Computed values

formula  space group  method  result
Na3Al3Ga2N6  #174  LDA  cell volume 166.3 Å³; number of formula units Z 1
Si5C3  P-43m  LDA  unit cell volume (8 atoms) 97.17 Å³
SrHfI2  #164  PBEsol  unit-cell volume (Z = 1) 111.8 Å³
NaRhSe2  R-3m  r2SCAN  volume of the conventional unit cell (hexagonal axes) 244.2 Å³; number of formula units Z 3
B2Te5  #87  PBE  unit cell volume 392.5 Å³; number of atoms in the cell 14; volume per atom 28.03 Å³
Sr3Sn4Se7  #44  r2SCAN+rVV10  cell volume V 805.3 Å³; number of formula units Z 2
LiBa4TaNb2O12  #139  HSE06  volume of the conventional unit cell 551.5 Å³; number of atoms in the cell 40
Cu3Au-type VPt3  -  optB88-vdW  unit cell volume 60.44 Å³; number of formula units Z 1